Simulation summary

Crystal & Space group & Functional & Result \\
\hline
AuLaSrTe$_{3}$ & P2$_{1}$/m & r2SCAN+rVV10 & magnitude of the La quadrupole coupling constant 11.5 MHz; highest nuclear quadrupole resonance frequency of lanthanum 2.44 MHz \\
Ca2NiC4 & Ibam & r²SCAN & magnitude of the Ni quadrupole coupling constant 2.82 MHz; highest nuclear quadrupole resonance frequency of nickel 1.62 MHz \\
Co2ZnIn & Pmmm & r²SCAN & magnitude of the Zn quadrupole coupling constant 6.71 MHz; highest nuclear quadrupole resonance frequency of zinc 1.88 MHz; In-site V$_{zz}$ 1.73 ×10²¹ V/m²; In quadrupolar asymmetry parameter η$_{Q}$ 0.67; magnitude of the In quadrupole coupling constant 32.3 MHz; highest nuclear quadrupole resonance frequency of indium 5.17 MHz \\
Pt$_{3}$Ni$_{3}$Nb$_{2}$ & R32 & r²SCAN & magnitude of the Ni quadrupole coupling constant 17.4 MHz; highest nuclear quadrupole resonance frequency of nickel 9.39 MHz \\
CeRb$_{2}$Br$_{4}$Cl$_{2}$ & C2/m & r2SCAN+rVV10 & magnitude of the Cl quadrupole coupling constant 6.58 MHz; highest nuclear quadrupole resonance frequency of chlorine 3.55 MHz \\
ordered Sr$_{0.5}$Ca$_{0.5}$CuF$_{4}$ & I-4 & r2SCAN+U & magnitude of the Ca quadrupole coupling constant 0.360 MHz; highest nuclear quadrupole resonance frequency of calcium 0.077 MHz \\
CsKOHI & P2$_{1}$/m & r2SCAN+rVV10 & magnitude of the I quadrupole coupling constant 92.5 MHz; highest nuclear quadrupole resonance frequency of iodine 27.7 MHz \\
SnIn$_{2}$La & P4/mmm & r²SCAN & magnitude of the In quadrupole coupling constant 178 MHz; highest nuclear quadrupole resonance frequency of indium 29.2 MHz; Sn-site V$_{zz}$ 21.4 ×10²¹ V/m²; Sn quadrupolar asymmetry parameter η$_{Q}$ 0.00 \\